| crystal | symmetry | system | theory | remark | E_form [eV] |
|---|---|---|---|---|---|
| V2O3 | C2/c | neutral O vacancy, site 8f at 0.15 0.4 0.76, O-rich | r2SCAN+U | - | 6.1 |
| tetragonal SrCa2LaNi | P4/mmm | V_Ca^{×} defect, 30-atom supercell, referenced to the pure elements | GGA-PBEsol | - | 1.2 |
| trigonal In5GaTe4Se2 | P3m1 | V_Se^{×} defect (next to 6 In), 36-atom supercell, referenced to the pure elements | r2SCAN+SOC | doubtful: it includes the strain energy of another functional's geometry | 1.4 |
| monoclinic In2B2PAs3 | Cm | V_B^{×} defect (site 1 of 2), 32-atom supercell, referenced to the pure elements | vdW-DF-cx | doubtful: it includes the strain energy of another functional's geometry | -1.5 |
| Y2Ni4CuAs3 | P-4m2 | neutral Ni-on-As antisite (5-fold site), 30-atom cell, from the pure elements | SevenNet-0 (machine-learned potential) | - | 2.4 |
| Ag2W2O7 | P-1 | neutral Ag vacancy, site 2i at 0.22 0.83 0.54, Ag-rich | r²SCAN | - | 1.2 |
| tetragonal Mg2HfZrRh4 | P4/mmm | V_Mg^{×} defect (site 1 of 2), 32-atom supercell, referenced to the pure elements | r2SCAN+SOC | doubtful: it includes the strain energy of another functional's geometry | 2.6 |
| LaRu2Zn2C | P4/mmm | neutral Ru vacancy, 24-atom cell, from the pure elements | r²SCAN | - | 2.3 |